* Rb₂PdF₅ (space group P4/mmm, No. 123): DFT (r2SCAN) bulk modulus 24 GPa